According to DD-r²SCANH, sodium carbide (space group I41/acd) has an offset of the lowest direct gap above the band gap computed with DD-r²SCANH of 0.14 eV. According to HSE06@PBE, Cs2HgO2 (space group I4/mmm) has a calculated bandgap of 3.62 eV. At the HSE06 level, KNaSe (space group P63/mmc) shows a calculated direct band gap of 2.76 eV. At the PET-OMat-S (machine-learned potential) level, Ir1 Pt2 Rh1 (space group P3m1) shows a wavenumber of the lowest-lying optical phonon at the Brillouin zone centre (negative if imaginary) of 49.08 cm^-1. According to r2SCAN, F18 Si2 Tl6 Zr1 (space group P-31m) has an average volume per atom of 15.9 Å3/atom. At the r2SCAN level, PtCuZn (space group Cmmm) shows a volumetric mass density of 13.41 g/cm^3, an energy relative to competing phases of 37 meV/atom, a cohesive energy per atom of 4.08 eV atom⁻¹ and a DOS at the Fermi level of 0.24 per eV per atom. According to r²SCAN+D4, ordered W0.5Mo0.5Se2 (space group P-6m2) has an enthalpy of formation of -0.67 eV atom⁻¹. According to r²SCAN+rVV10, from the Fermi surface, RbIn8 (space group I4/mmm) has a ⟨ω_p⟩ of 5.05 eV. According to PBE+D3, I3 O1 P1 (space group Pnma) has a magnetic moment per atom of 0.00 μ_B/atom. At the G0W0 with the Bethe-Salpeter equation (from r²SCAN) level, F2 In1 O4 Re1 (space group P1) (remark: estimated for the indirect exciton, with the direct one at 3.25 eV) shows a calculated optical band gap (G0W0-BSE) of 3.06 eV. At the HSEsol level, Ge1 In2 O7 Si1 (space group Cm) shows a calculated bandgap of 4.22 eV. According to PBEsol, ScCuSiH (space group P-6m2) has a ρ(300 K) of 16.8 μΩ cm. According to HSE06, F7 Ga1 Rb2 (space group P4/mmm) has an enthalpy of formation of -2.25 eV atom⁻¹. At the isotropic Eliashberg theory in PBEsol level, Bi1 Nb2 S4 (space group R-3m) shows an isotropic Migdal–Eliashberg critical temperature of 2.0 K. At the PW91 level, Bi4 Cd1 Si2 Zn1 (space group I-4) (remark: doubtful: it includes the strain energy of another functional's geometry) shows a mixing energy relative to CdSiBi2 and ZnSiBi2 in the I-42d structure of 5.336 meV/atom. According to r2SCAN, B5 H9 La4 O10 (space group C2) has a r2SCAN high-frequency relative permittivity of 3.33. According to HSE06, Ag3 Cu1 F6 (space group I4/m) has an average volume per atom of 14.2 Å3/atom. According to optB88-vdW, Cl2 Ni3 P2 (space group C2/m) (remark: doubtful: it includes the strain energy of another functional's geometry) has an enthalpy of formation of -0.48 eV atom⁻¹. At the r²SCAN+rVV10 level, Cs1 Se2 Y1 (space group R-3m) shows a calculated bandgap of 2.14 eV. At the r²SCANh level, Cs1 Na3 S4 Ti1 (space group P-43m) shows an average volume per atom of 33.7 Å3/atom. According to PBE, Au4 Gd1 Si2 (space group Cmmm) has a calculated bandgap of 0.00 eV. According to WC, Cu2 Mg1 (space group P6/mmm) has a Debye temperature derived from elastic moduli of 366.6 K. When Cu2 Mg1 (C15, Fd-3m) is measured, the Debye temperature is 332 K. At the PET-OMAD-S (machine-learned potential) level, As2 Ca1 Ru2 (space group I4/mmm) shows a stiffness matrix element C44 of 44.61 GPa, a ν_VRH of 0.272, a polycrystalline P-wave velocity of 4.915 km s⁻¹, a transverse elastic wave velocity in the polycrystal of 2.750 km s⁻¹ and a Debye temperature derived from elastic moduli of 349.5 K. At the r2SCAN level, B2 Lu1 Mn2 (space group I4/mmm) (spin-paired calculation) shows an enthalpy of formation of -0.27 eV atom⁻¹. According to r2SCAN, Be1 F6 Pd1 (space group P1) has a magnetic moment per atom of 0.00 μ_B/atom. According to r2SCAN, ordered KGe0.5Si0.5 (space group C2/c) has a calculated bandgap of 1.35 eV. According to PET-OMAD-S (machine-learned potential), ordered Hg0.5Zn0.5Se (space group R3m) has an average volume per atom of 25.4 Å3/atom. According to r²SCAN+D3(BJ), a sheet of δ-GaSe (space group P63mc) (4 layers) has a cleavage energy of 0.26 J m⁻². At the PBE+SOC level, Ti2InC MAX phase (at a pressure of 7.5 GPa) shows a DOS within ~0.2 eV of E_F of 0.301 states/eV per atom. According to PBEsol, defect chalcopyrite cadmium indium selenide has an electron effective mass of 0.10 m_0. In the lab, CdIn2Se4 (phase not stated) shows an electron mass of 0.15 m_e. At the PBE level, substitutional I in tellurium (space group P3121) (1 of 27 replaced) (remark: doubtful: the k-mesh, or the interpolation on it, may be too coarse) shows a unit-cell edge length a of 4.552 Å, a unit-cell edge length c of 6.119 Å and a relative change in volume per atom of -0.472 %. At the PBE+D3(BJ) level, AlBAs2 (space group P-4m2) (-1% biaxial strain in the (001) plane) shows a directionally averaged hole effective mass (harmonic mean) of 0.225 m_0, an elastic strain energy of 1.942 meV/atom and a mean biaxial stress (tension positive) of -1.754 GPa.